DFT results

When ScInAlN3 (P3m1) is calculated with HSE03, the calculated direct band gap is 3.324 eV.
When K₂PdH₃ (P4/mmm, No. 123) is calculated with r2SCAN+rVV10, the ΔEf is -0.3 eV atom⁻¹.